Simulation summary

Formula & Space group & Functional & Remark & Result \\
\hline
LaFeSi & P4/nmm, No. 129 & MACE-MPA-0 (machine-learned potential) & - & unit cell volume 117.2 Å³; number of formula units Z 2 \\
ordered MgSe₁.₅S₀.₅ & Pm, No. 6 & GGA-PBEsol & doubtful: it relaxed to a cell whose proportions differ from the given one's by over 8% & unit cell volume 140.5 Å³; number of atoms in the cell 6 \\
Zn2SnGeN4 & I-4 & r²SCANh & - & unit cell volume (16 atoms) 196.5 Å³ \\
SrSn₂I₆ & C2/m, No. 12 & r²SCAN+rVV10 & - & unit cell volume 764.1 Å³; number of formula units Z 2; volume per atom 42.45 Å³ \\
YBO₃ & Pnma, No. 62 & r²SCAN & - & unit cell volume (20 atoms) 240.0 Å³ \\
ScCrB2 & P63/mmc & GGA-PBE & - & unit cell volume 92.88 Å³; number of atoms in the cell 8 \\
Si₂CN₄ & Aea2, No. 41 & non-SCC DFTB (tight binding) & - & unit cell volume 331.1 Å³; number of formula units Z 4 \\
NaCa2AgBr6 & R3 & GGA-PBEsol & - & unit cell volume (hexagonal axes, Z = 3) 882.8 Å³ \\
Mn₃SnN & Cmcm, No. 63 & GGA-PBEsol & - & unit cell volume 241.6 Å³; number of atoms in the cell 20; volume per atom 12.08 Å³ \\
CuAg₂Zn₃ & P4/mmm, No. 123 & r²SCAN & - & unit cell volume (6 atoms) 87.06 Å³; volume per atom 14.51 Å³ \\
PbSi₇C₄Ge₄ & P3m1, No. 156 & GGA-PBEsol & - & unit cell volume 247.9 Å³; number of atoms in the cell 16 \\
La2Ru2GeSi & P4mm & GGA-PBEsol & - & unit cell volume 126.5 Å³; number of formula units Z 1 \\